Computed values

When Fe₃Ir₈ (C2/m) is calculated with DFT (r2SCAN), the Fe 3d contribution to N(EF) in states per eV per Fe atom is 0.57 and the Ir 5d contribution to N(EF) in states per eV per Ir atom is 0.63. When La₂AuZn₅ (Cmcm) is calculated with DFT (r2SCAN), the La 5d contribution to N(EF) in states per eV per La atom is 1.17, the La 4f contribution to N(EF) in states per eV per La atom is 0.14, the Au 5d contribution to N(EF) in states per eV per Au atom is 0.070 and the Zn 3d contribution to N(EF) in states per eV per Zn atom is 0.009. We ran DFT (r2SCAN) on BaPd₂GaSn (P4/nmm) and found that its Ba 5d contribution to N(EF) in states per eV per Ba atom is 0.62, its Pd 4d contribution to N(EF) in states per eV per Pd atom is 0.26, its Ga 4s contribution to N(EF) in states per eV per Ga atom is 0.040, its Ga 4p contribution to N(EF) in states per eV per Ga atom is 0.89, its Sn 5s contribution to N(EF) in states per eV per Sn atom is 0.058 and its Sn 5p contribution to N(EF) in states per eV per Sn atom is 0.72. We ran DFT (r2SCAN) on LuOs₂Si₂ (I4/mmm) and found that its Lu 5d contribution to N(EF) in states per eV per Lu atom is 0.59, its Lu 4f contribution to N(EF) in states per eV per Lu atom is 0.003, its Os 5d contribution to N(EF) in states per eV per Os atom is 0.73 and its Si 3p contribution to N(EF) in states per eV per Si atom is 0.14. We ran DFT (r2SCAN) on Sr₂Mg₁₂Ag₅ (R-3m) and found that its Sr 4d contribution to N(EF) in states per eV per Sr atom is 1.03 and its Ag 4d contribution to N(EF) in states per eV per Ag atom is 0.026. We ran DFT (r2SCAN) on Ag3Zn2Al (P4/mmm) and found that its Ag 4d contribution to N(EF) in states per eV per Ag atom is 0.034, its Zn 3d contribution to N(EF) in states per eV per Zn atom is 0.004 and its Al 3p contribution to N(EF) in states per eV per Al atom is 0.26. When DyCu₂Ge₂ (I4/mmm) is calculated with DFT (r2SCAN), the Dy 5d contribution to N(EF) in states per eV per Dy atom is 0.37, the Cu 3d contribution to N(EF) in states per eV per Cu atom is 0.080, the Ge 4s contribution to N(EF) in states per eV per Ge atom is 0.017 and the Ge 4p contribution to N(EF) in states per eV per Ge atom is 0.22. When YTa₂Fe₂ (I4/mmm) is calculated with DFT (r2SCAN), the Y 4d contribution to N(EF) in states per eV per Y atom is 0.32, the Ta 5d contribution to N(EF) in states per eV per Ta atom is 0.36 and the Fe 3d contribution to N(EF) in states per eV per Fe atom is 0.43. We ran DFT (r2SCAN) on NbPd₁₄Ag (P4/mmm) and found that its Nb 4d contribution to N(EF) in states per eV per Nb atom is 0.31, its Pd 4d contribution to N(EF) in states per eV per Pd atom is 0.83 and its Ag 4d contribution to N(EF) in states per eV per Ag atom is 0.061. When In₂Ga₅ (C2/m) is calculated with DFT (r2SCAN), the In 5s contribution to N(EF) in states per eV per In atom is 0.11, the In 5p contribution to N(EF) in states per eV per In atom is 0.28, the Ga 4s contribution to N(EF) in states per eV per Ga atom is 0.074 and the Ga 4p contribution to N(EF) in states per eV per Ga atom is 0.25. We ran DFT (r2SCAN) on Ag₆Ga₂Al₃ (R-3m) and found that its Ag 4d contribution to N(EF) in states per eV per Ag atom is 0.058, its Ga 4s contribution to N(EF) in states per eV per Ga atom is 0.12, its Ga 4p contribution to N(EF) in states per eV per Ga atom is 0.34 and its Al 3p contribution to N(EF) in states per eV per Al atom is 0.30. We ran DFT (r2SCAN) on Ba₉Nb₁₀O₃₀ (P-1) and found that its Ba 5d contribution to N(EF) in states per eV per Ba atom is 0.042, its Nb 4d contribution to N(EF) in states per eV per Nb atom is 0.97 and its O 2p contribution to N(EF) in states per eV per O atom is 0.049. We ran DFT (r2SCAN) on La₂Ir₃ZnSn₄ (P-4m2) and found that its La 5d contribution to N(EF) in states per eV per La atom is 0.71, its La 4f contribution to N(EF) in states per eV per La atom is 0.095, its Ir 5d contribution to N(EF) in states per eV per Ir atom is 0.63, its Zn 3d contribution to N(EF) in states per eV per Zn atom is 0.014, its Sn 5s contribution to N(EF) in states per eV per Sn atom is 0.031 and its Sn 5p contribution to N(EF) in states per eV per Sn atom is 0.41. We ran DFT (r2SCAN) on CeNiSn3 (Cmmm) and found that its Ce 5d contribution to N(EF) in states per eV per Ce atom is 0.52, its Ce 4f contribution to N(EF) in states per eV per Ce atom is 0.32, its Ni 3d contribution to N(EF) in states per eV per Ni atom is 0.33, its Sn 5s contribution to N(EF) in states per eV per Sn atom is 0.020 and its Sn 5p contribution to N(EF) in states per eV per Sn atom is 0.16. When La₄P₂TeS (P2/m) is calculated with r2SCAN+rVV10, the La 5d contribution to N(EF) in states per eV per La atom is 0.62, the La 4f contribution to N(EF) in states per eV per La atom is 0.094, the P 3p contribution to N(EF) in states per eV per P atom is 0.064, the Te 5s contribution to N(EF) in states per eV per Te atom is 0.002, the Te 5p contribution to N(EF) in states per eV per Te atom is 0.076 and the S 3p contribution to N(EF) in states per eV per S atom is 0.058. We ran DFT (r2SCAN) on La2Nb3Si4 (P21/c) and found that its La 5d contribution to N(EF) in states per eV per La atom is 0.48, its La 4f contribution to N(EF) in states per eV per La atom is 0.070, its Nb 4d contribution to N(EF) in states per eV per Nb atom is 0.95 and its Si 3p contribution to N(EF) in states per eV per Si atom is 0.13. When La2NiIr4As3 (P-4m2) is calculated with DFT (r2SCAN), the La 5d contribution to N(EF) in states per eV per La atom is 0.30, the La 4f contribution to N(EF) in states per eV per La atom is 0.060, the Ni 3d contribution to N(EF) in states per eV per Ni atom is 0.95, the Ir 5d contribution to N(EF) in states per eV per Ir atom is 0.31, the As 4s contribution to N(EF) in states per eV per As atom is 0.013 and the As 4p contribution to N(EF) in states per eV per As atom is 0.14. We ran DFT (r2SCAN) on AgAu₅ (P-62m) and found that its Ag 4d contribution to N(EF) in states per eV per Ag atom is 0.050 and its Au 5d contribution to N(EF) in states per eV per Au atom is 0.080. When YIrGa₄ (Pmma) is calculated with DFT (r2SCAN), the Y 4d contribution to N(EF) in states per eV per Y atom is 0.57, the Ir 5d contribution to N(EF) in states per eV per Ir atom is 0.23, the Ga 4s contribution to N(EF) in states per eV per Ga atom is 0.059 and the Ga 4p contribution to N(EF) in states per eV per Ga atom is 0.15. We ran DFT (r2SCAN) on Sr₂Pt₃AuGe₄ (P-4m2) and found that its Sr 4d contribution to N(EF) in states per eV per Sr atom is 0.39, its Pt 5d contribution to N(EF) in states per eV per Pt atom is 0.28, its Au 5d contribution to N(EF) in states per eV per Au atom is 0.14, its Ge 4s contribution to N(EF) in states per eV per Ge atom is 0.040 and its Ge 4p contribution to N(EF) in states per eV per Ge atom is 0.45. When MnAl (P4/nmm) is calculated with DFT (r2SCAN), the Mn 3d contribution to N(EF) in states per eV per Mn atom is 0.51 and the Al 3p contribution to N(EF) in states per eV per Al atom is 0.18. When Ni2HfGe (Cmcm) is calculated with DFT (r2SCAN), the Ni 3d contribution to N(EF) in states per eV per Ni atom is 0.57, the Hf 5d contribution to N(EF) in states per eV per Hf atom is 0.58, the Ge 4s contribution to N(EF) in states per eV per Ge atom is 0.015 and the Ge 4p contribution to N(EF) in states per eV per Ge atom is 0.41. We ran DFT (r2SCAN) on ZrNb₂Mn₉ (R-3m) and found that its Zr 4d contribution to N(EF) in states per eV per Zr atom is 0.69, its Nb 4d contribution to N(EF) in states per eV per Nb atom is 0.81 and its Mn 3d contribution to N(EF) in states per eV per Mn atom is 0.44. We ran DFT (r2SCAN) on Ba₂AgZn₂ (Amm2) and found that its Ba 5d contribution to N(EF) in states per eV per Ba atom is 0.88, its Ag 4d contribution to N(EF) in states per eV per Ag atom is 0.027 and its Zn 3d contribution to N(EF) in states per eV per Zn atom is 0.004. When CrFe4Pt (F-43m) is calculated with DFT (r2SCAN), the Cr 3d contribution to N(EF) in states per eV per Cr atom is 0.42, the Fe 3d contribution to N(EF) in states per eV per Fe atom is 0.48 and the Pt 5d contribution to N(EF) in states per eV per Pt atom is 0.23. We ran DFT (r2SCAN) on LaRh6Ge3Sb (P-6m2) and found that its La 5d contribution to N(EF) in states per eV per La atom is 0.44, its La 4f contribution to N(EF) in states per eV per La atom is 0.059, its Rh 4d contribution to N(EF) in states per eV per Rh atom is 0.45, its Ge 4s contribution to N(EF) in states per eV per Ge atom is 0.045, its Ge 4p contribution to N(EF) in states per eV per Ge atom is 0.20 and its Sb 5s contribution to N(EF) in states per eV per Sb atom is 0.069. We ran DFT (r2SCAN) on Ti₈Al₃ (C2/m) and found that its Ti 3d contribution to N(EF) in states per eV per Ti atom is 0.76 and its Al 3p contribution to N(EF) in states per eV per Al atom is 0.25. We ran DFT (r2SCAN) on Sc₃Cu₂Ge₄ (C2/m) and found that its Sc 3d contribution to N(EF) in states per eV per Sc atom is 0.49, its Cu 3d contribution to N(EF) in states per eV per Cu atom is 0.074, its Ge 4s contribution to N(EF) in states per eV per Ge atom is 0.013 and its Ge 4p contribution to N(EF) in states per eV per Ge atom is 0.17. We ran DFT (r2SCAN) on Rh₅Pt₁₂Ag (C2/m) and found that its Rh 4d contribution to N(EF) in states per eV per Rh atom is 1.61, its Pt 5d contribution to N(EF) in states per eV per Pt atom is 1.02 and its Ag 4d contribution to N(EF) in states per eV per Ag atom is 0.21. We ran DFT (r2SCAN) on CuNi2SeS2 (Cmc21) and found that its Cu 3d contribution to N(EF) in states per eV per Cu atom is 0.42, its Ni 3d contribution to N(EF) in states per eV per Ni atom is 0.75, its Se 4p contribution to N(EF) in states per eV per Se atom is 0.67 and its S 3p contribution to N(EF) in states per eV per S atom is 0.44. We ran DFT (r2SCAN) on Y6AgIn3 (P21/m) and found that its Y 4d contribution to N(EF) in states per eV per Y atom is 0.90, its Ag 4d contribution to N(EF) in states per eV per Ag atom is 0.088, its In 5s contribution to N(EF) in states per eV per In atom is 0.023 and its In 5p contribution to N(EF) in states per eV per In atom is 0.35. When LaTiSn (P4/nmm) is calculated with DFT (r2SCAN), the La 5d contribution to N(EF) in states per eV per La atom is 0.55, the La 4f contribution to N(EF) in states per eV per La atom is 0.040, the Ti 3d contribution to N(EF) in states per eV per Ti atom is 0.94, the Sn 5s contribution to N(EF) in states per eV per Sn atom is 0.010 and the Sn 5p contribution to N(EF) in states per eV per Sn atom is 0.14.